Simulation summary

When electrons in the conduction band of hafnium(IV) sulfide (R3̄m, #166) is calculated with HSE06 with spin–orbit coupling, the maximum power factor divided by relaxation time at 300 K is 15 ×10¹⁰ W/(m K² s), the maximum power factor divided by relaxation time at 600 K is 42 ×10¹⁰ W/(m K² s) and the maximum power factor divided by relaxation time at 900 K is 75 ×10¹⁰ W/(m K² s).

We ran RS-DDH on cadmium silicon diphosphide (I4̄2d, #122) ((001) in-plane biaxial strain of +1.5%) and found that its theoretical E_g is 1.80 eV. Experimentally, unstrained CdSiP2 (I-42d) has a band gap of 2.2 eV.

We ran DFT (r2SCAN) on Ca₂MgRhO₆ (P2₁/c, #14) and found that its incompressibility is 145 GPa.

We ran r²SCAN+rVV10 on Cmcm ZrSi2(010) on Pm-3m ScRh3(100) and found that its shortest distance across the interface is 2.27 Å.